First-principles data

Formula	Space group	Method	Remark	Result
CsHg2Br	P21/m	r2SCAN+rVV10	-	formation energy -0.9 eV per atom
CaAu2GeS4	I222	r2SCAN and r2SCAN+rVV10	signs depend on the cell's orientation	Pockels coefficient (r41) 2.08 pm/V; Pockels coefficient (r52) 0.99 pm/V; Pockels coefficient (r63) -0.96 pm/V
Ba4Nd2Cu2O9	P-4n2	HSE06	4f levels left out	theoretical least direct gap 3.61 eV
Cs2CdCrS4	Fddd	r2SCAN+rVV10	-	electron mass (along b) 1.5 m_e; electron mass (along a) 5.3 m_e; electron mass (along c) 19 m_e
ordered K1.5Rb0.5InSb	Pm	MACE-MPA-0 (machine-learned potential)	-	lowest optical phonon at the zone centre (negative if imaginary) 39.19 cm⁻¹
Heusler LuAu2In	-	r2SCAN	-	unscreened plasma energy of free electrons 6.81 eV; lowest plasmon 12.21 eV; plasmonic quality −ε1/ε2 at 633 nm 1.9; sunlight absorbed by an opaque piece 25 %; daylight through a 10 nm film 36 %; mean interband ε2 from 800 to 2500 nm 38
LiInTeSe	Cc	r2SCAN	-	r2SCAN gap without the coupling 1.88 eV
La2Ni2Cu	P4/mbm	r2SCAN	-	field gradient Vzz (La) -5.19 ×10²¹ V/m²; field gradient's asymmetry (La) 0.63; quadrupole coupling size (La) 25.9 MHz; highest NQR line (La) 5.31 MHz; field gradient Vzz (Ni) 5.25 ×10²¹ V/m²; field gradient's asymmetry (Ni) 0.07